First-principles data

With DFT (PBEsol), we obtain for Zr2TiPt3GeSi2 in No. 44 a unit cell volume (Z = 2) of 327.0 Å³.